## monoclinic Ni5Cu6 (space group C2/m, No. 12)
DFT (r2SCAN) results
C11: 300 GPa
C12: 160 GPa
C13: 95.9 GPa
C22: 240 GPa
C23: 160 GPa
C33: 306 GPa

## tetragonal Fe3Ir (space group P4/mmm, No. 123)
DFT (r2SCAN) results
C11: 370 GPa
C12: 115 GPa
C13: 164 GPa
C33: 338 GPa
C44: 138 GPa
C66: 60.6 GPa

## orthorhombic AgPtPS2 (space group Cmc2_1, No. 36)
DFT (r2SCAN) results
C44: 13.7 GPa
C55: 42.5 GPa
C66: 28.9 GPa

## triclinic SnH6C2OSF2 (space group P-1, No. 2)
r2SCAN+rVV10 results
C44: 7.1 GPa
C55: 11.0 GPa
C66: 7.5 GPa
C14: -0.9 GPa
C15: -1.2 GPa
C16: -0.4 GPa

## ScMnRu (space group Imma)
DFT (r2SCAN) results
C44: 67.9 GPa
C55: 70.8 GPa
C66: 42.4 GPa

## monoclinic FeVCl6 (space group C2/c, No. 15)
r2SCAN+U+rVV10 results
C44: 5.6 GPa
C55: 5.8 GPa
C66: 18.3 GPa
C15: -0.5 GPa
C25: 1.0 GPa
C35: 0.1 GPa

## rhombohedral Rb6OBr4 (space group R-3c, No. 167)
r2SCAN+rVV10 results
C11: 23.5 GPa
C12: 9.0 GPa
C13: 9.7 GPa
C33: 34.0 GPa
C44: 10.6 GPa
C14: -0.9 GPa

## CaVF6 (space group P-1)
r2SCAN+U results
C44: 29.0 GPa
C55: 27.1 GPa
C66: 18.3 GPa
C14: -14.5 GPa
C15: 7.4 GPa
C16: 0.5 GPa

## orthorhombic ScMnGa2 (space group Cmcm, No. 63)
DFT (r2SCAN) results
C44: 74.5 GPa
C55: 91.7 GPa
C66: 46.2 GPa

## monoclinic Zr2Te (space group C2/m, No. 12)
DFT (r2SCAN) results
C46: 1.7 GPa

## monoclinic BaZrSi2O7 (space group C2, No. 5)
DFT (r2SCAN) results
C11: 295 GPa
C12: 78.8 GPa
C13: 95.1 GPa
C22: 169 GPa
C23: 117 GPa
C33: 203 GPa

## LaScW2C3 (space group Cm)
DFT (r2SCAN) results
C46: -10.0 GPa